DFT results

With r2SCAN, we obtain for Ta₃MnFe₈ (space group R3m, rhombohedral) a field gradient Vzz (Mn) of 0.22 ×10²¹ V/m², a field gradient's asymmetry (Mn) of 0.00, a quadrupole coupling size (Mn) of 1.74 MHz and a highest NQR line (Mn) of 0.522 MHz. Calculations on Sr₆CrN₅ (space group P6₃/mcm, hexagonal) with r2SCAN yield a field gradient Vzz (Sr) of 8.98 ×10²¹ V/m², a field gradient's asymmetry (Sr) of 0.23, a quadrupole coupling size (Sr) of 66.2 MHz, a highest NQR line (Sr) of 11.0 MHz, a field gradient Vzz (Cr) of -7.54 ×10²¹ V/m² and a field gradient's asymmetry (Cr) of 0.96. With r2SCAN, we obtain for Ca₃Mg₂Zn₉ (space group Immm, orthorhombic) a field gradient Vzz (Mg) of 0.74 ×10²¹ V/m², a field gradient's asymmetry (Mg) of 0.74, a quadrupole coupling size (Mg) of 3.57 MHz and a highest NQR line (Mg) of 0.986 MHz. With r2SCAN, we obtain for Ba₆Ag₃Zn (space group P2₁/m, monoclinic) a field gradient Vzz (Zn) of -2.17 ×10²¹ V/m², a field gradient's asymmetry (Zn) of 0.22, a quadrupole coupling size (Zn) of 6.40 MHz and a highest NQR line (Zn) of 1.90 MHz. Calculations on Zr4Nb2C3Sb3 (space group C2/c) with r2SCAN yield a field gradient Vzz (Nb) of 3.64 ×10²¹ V/m², a field gradient's asymmetry (Nb) of 0.36, a quadrupole coupling size (Nb) of 28.2 MHz and a highest NQR line (Nb) of 4.65 MHz. With r2SCAN, we obtain for Ta₂IrB₂ (space group Immm, orthorhombic) a field gradient Vzz (Ta) of -4.84 ×10²¹ V/m², a quadrupole coupling size (Ta) of 371 MHz, a highest NQR line (Ta) of 78.2 MHz and a field gradient Vzz (B) of -0.34 ×10²¹ V/m². With r2SCAN+U, we obtain for Na₂CeCo₃F₁₂ (space group R3̄m, rhombohedral) a field gradient Vzz (Na) of 1.77 ×10²¹ V/m², a field gradient's asymmetry (Na) of 0.00, a quadrupole coupling size (Na) of 4.45 MHz, a highest NQR line (Na) of 2.23 MHz, a field gradient Vzz (Co) of 6.67 ×10²¹ V/m² and a field gradient's asymmetry (Co) of 0.86. Calculations on Ba₂ScGaSe₅ (space group Cmc2₁, orthorhombic) with r2SCAN+rVV10 yield a field gradient Vzz (Sc) of 1.19 ×10²¹ V/m², a field gradient's asymmetry (Sc) of 0.56, a quadrupole coupling size (Sc) of 6.31 MHz, a highest NQR line (Sc) of 1.31 MHz, a field gradient Vzz (Ga) of -4.34 ×10²¹ V/m² and a field gradient's asymmetry (Ga) of 0.57. Calculations on lithium orthotellurate (space group R3̄, rhombohedral) with r2SCAN yield a field gradient Vzz (O) of 10.6 ×10²¹ V/m², a field gradient's asymmetry (O) of 0.10, a quadrupole coupling size (O) of 6.53 MHz and a highest NQR line (O) of 1.96 MHz. Calculations on MgSbF₆ (space group R3̄, rhombohedral) with r2SCAN yield a field gradient Vzz (Mg) of -0.144 ×10²¹ V/m², a field gradient's asymmetry (Mg) of 0.03, a quadrupole coupling size (Mg) of 0.691 MHz, a highest NQR line (Mg) of 0.207 MHz, a field gradient Vzz (Sb) of -1.03 ×10²¹ V/m² and a field gradient's asymmetry (Sb) of 0.02. Calculations on CaCrSi₂O₆ (space group C2/c, monoclinic) with r2SCAN+U yield a field gradient Vzz (Ca) of -5.20 ×10²¹ V/m², a field gradient's asymmetry (Ca) of 0.58, a quadrupole coupling size (Ca) of 5.13 MHz, a highest NQR line (Ca) of 1.06 MHz, a field gradient Vzz (Cr) of 9.73 ×10²¹ V/m² and a field gradient's asymmetry (Cr) of 0.06. With r2SCAN+rVV10, we obtain for C₁₅H₁₁NO₂S₆ (space group P1̄, triclinic) a field gradient Vzz (N) of -9.81 ×10²¹ V/m², a field gradient's asymmetry (N) of 0.35, a quadrupole coupling size (N) of 4.85 MHz and a highest NQR line (N) of 4.06 MHz.